Simulation summary

FrFeF6 [R-3] by PBEsol (remark: doubtful) => effective mass of electrons 5.16 m_0
YLuH2ClI3 [P3m1], 2 + 2 superlattice by r²SCAN+rVV10 => effective mass of electrons 1.26 m_0
ordered In0.2Ga0.4Al0.4Sb [R3m] by r2SCAN => effective mass of electrons 0.04 m_0
C4H6Te2 [Fdd2] by LAK (remark: doubtful) => effective mass of electrons 1.63 m_0